Formula & Space group & System & lab value & Method & Remark & Result \\
\hline
KLaS2 & R-3m & K vacancy & - & r2SCAN+rVV10 with HSE06 band edges & further charges may be stable & (1+/3+) CTL above the VBM 0.49 eV; (1+/3+) CTL below the CBM 3.00 eV; (0/1+) CTL above the VBM 0.50 eV; (0/1+) CTL below the CBM 2.99 eV; (1-/0) CTL above the VBM 0.58 eV; (1-/0) CTL below the CBM 2.91 eV \\
Sr2MgPd2Al & Ibam & - & - & r²SCAN & - & interband part of Im ε(ω) at a photon energy of 3 eV 5.9; interband part of Im ε(ω) at a photon energy of 5 eV 2.8 \\
monoclinic Mg4CoNiO6 & #12 & - & - & HSE03 & - & total magnetic moment per atom 0.42 μ_B/atom \\
monoclinic MgAl & #12 & - & MgAl (phase not stated): band gap = 0 eV (metallic, no gap) & HSE & - & calculated electronic band gap 0.00 eV \\